## MnO3Zr (R3c)
r2SCAN+U results
total magnetic moment: 0.00 μB/formula unit

## Ac3Nb4O16Y (P-4)
r2SCAN+rVV10 results
magnetic moment: 0.00 μB/formula unit

## CoNiW2 (P4/mmm)
DFT-PBEsol results
remark: not the ground state
total spin moment per formula unit: 0.33 μB

## Li3FeN2 (I-42d)
hybrid DFT (HSE06) results
net moment: 0.00 μB/formula unit

## AgCuF4Na (Pc)
PBEsol+U results
remark: another spin order may be lower
magnetic moment per formula unit: 1.00 μB

## MoTiV4 (P21/m)
DFT (r2SCAN) results
net moment per formula unit: 0.00 μB

## LiTcN2 (P63/mmc)
DFT (r2SCAN) results
magnetic moment: 0.00 μB/formula unit

## Li5Na3O8Si2 (I41)
DFT (r2SCAN) results
magnetic moment: 0.00 μB per formula unit

## HgLu2S2Se2 (R-3m)
r2SCAN+rVV10 results
total spin moment: 0.00 μB per formula unit

## CuSiTh (P63/mmc)
DFT (r2SCAN) results
total spin moment: 0.5 μB/formula unit

## NbTcTi (P3m1)
DFT (r2SCAN) results
magnetic moment per formula unit: 0.00 μB

## Ge2O6Si (C2)
hybrid DFT (HSE06) results
net magnetic moment: 0.00 μB per formula unit